* orthorhombic ZnRh₂B [Cmcm, No. 63]: r2SCAN meta-GGA minimum rhodium–boron bond distance d_min 2.16 Å, minimum zinc–boron bond distance d_min 2.47 Å
* Cs2AlP3O10 [P21/c], at 300 K: r2SCAN meta-GGA lattice contribution to the thermal conductivity along a within one grain of size 100 nm 0.42 W m-1 K-1, intragrain lattice thermal conductivity along b for a grain size of 100 nm 0.63 W m-1 K-1, single-grain lattice thermal conductivity κ_l (c axis, 100 nm grain) 0.87 W m-1 K-1
* rhombohedral ZrInS₂ [R3m, No. 160]: r2SCAN meta-GGA bare conduction-electron plasma energy E_p 3.68 eV, lowest bare plasma energy over all polarisations 1.68 eV, ħω of the lowest plasmon 1.89 eV, energy width of the transparent range above the plasmon 0.00 eV, solar energy absorption of an opaque layer 55 %, visible light transmittance of a 10 nm film 64 %
* monoclinic PuInCl₄ [C2/c, No. 15]: r²SCAN+rVV10 electron effective mass 8.80 m₀